The 121Sb Mössbauer resonance in Cs6AlSb3 in No. 11 was studied in r2SCAN+rVV10, where its mean IS (vs. InSb) equals 0.86 mm/s.

The 121Sb Mössbauer resonance in KSb2Cl7 in No. 2 was studied in r2SCAN+rVV10, where its mean IS (vs. InSb) equals -7.95 mm/s.